First-principles data

## cubic ZnY2Se4 (#227), point defect H(i), in the growth limit that most favours this defect
r2SCAN+rVV10 with HSE06 band edges results
defect formation energy with E_F halfway between the VBM and CBM: 1.04 eV

## orthorhombic InZn2Ca2 (#71)
r²SCAN results
imaginary part of the interband dielectric function at 0.5 eV: 27
imaginary part of the interband dielectric function at 0.75 eV: 23
imaginary part of the interband dielectric function at 1 eV: 45
imaginary part of the interband dielectric function at 1.25 eV: 42
imaginary part of the interband dielectric function at 1.5 eV: 31
imaginary part of the interband dielectric function at 2 eV: 13

## monoclinic NiGeS3 (#12)
r2SCAN+rVV10 results
average volume of nickel atoms by Bader partitioning: 12.9 Å³
average volume of germanium atoms by Bader partitioning: 12.6 Å³
average volume of sulfur atoms by Bader partitioning: 25.2 Å³

## orthorhombic GaAu2Mg2 (#71)
GGA-PBEsol results
density ρ: 9.154 g/cc
avg. NN distance r_NN: 2.674 Å
a: 4.264 Å
unit-cell edge length b: 5.550 Å
cell parameter along the c axis: 7.853 Å
average of the 10 shortest interatomic distances from the Au site: 2.806 Å

## Au2C (P63/mmc)
GGA-PBEsol results
lowest optical phonon frequency at Γ (imaginary shown as negative): -34.73 cm⁻¹

## rutile SnO2 (P42/mnm), interstitial H next to interstitial H
HSE results
remark: shallow levels aren't counted
only thermodynamically stable charge state: 2 e

## orthorhombic RhO2H (#31)
r²SCAN results
effective hole mass along the crystallographic c axis: 1.3 mₑ
hole effective mass along [100]: 3.7 mₑ
hole mass along the b-axis: 5.1 mₑ

## tetragonal ordered LaRuGe0.5Si0.5 (#99), pressure: 6 GPa
r²SCAN results
calculated band gap: 0.00 eV

## hexagonal CoCr4Ti9 (#194)
r²SCAN results
μ_0M: 0.13 T
spin polarisation P(E_F): -53 %

## monoclinic AuAg5Te3 (#15)
r²SCAN results
number of 4d electrons per silver atom in filled states: 9.9
band center ε_4d − E_F of occupied Ag states: -4.80 eV
number of 5d electrons per gold atom in filled states: 9.8
band center ε_5d − E_F of occupied Au states: -4.25 eV
number of 5s electrons per tellurium atom in filled states: 1.9
band center ε_5s − E_F of occupied Te states: -12.05 eV

## monoclinic TlRbCs2Cl4 (#10)
r2SCAN+rVV10 results
splitting of the top two valence bands: 0.87 eV

## tetragonal SnRaF4 (#129)
r2SCAN+rVV10 results
closest Sn–F contact distance: 2.08 Å
closest Ra–F contact distance: 2.69 Å

## trigonal silica(10-10) deposited on titanium dioxide (110) [P42/mnm], lattice match 3
r2SCAN+rVV10 results
shortest interfacial contact distance: 1.62 Å

## C34H26O4 (P-1)
r2SCAN+rVV10 shifted to the HSE06 gap results
long-wavelength refractive index: 2.00
electronic dielectric constant: 4.01
Δn(λ → ∞): 0.709
refractive-index anisotropy at 589 nm: 0.333
direct-transition absorption onset at α = 1 × 10⁴ cm⁻¹: 1.88 eV
calculated onset energy in excess of the band gap E_g: 0.03 eV

## rhombohedral InBiSe2 (#160), 300 K
r2SCAN+rVV10 results
median heat-carrier MFP: 12 nm
median group speed of heat-conducting phonon modes: 1.3 km s⁻¹
median τ_ph (heat carriers): 9.4 ps

## In3Al2GaSb6 (P31m)
r²SCAN results
hole eff. mass (directional harmonic avg.): 0.109 mₑ
maximum phonon frequency at Γ (simulation cell): 302.0 cm⁻¹
alloy formation enthalpy from the P3m1 parent compounds InGaSb2 and InAlSb2: 1.166 meV atom⁻¹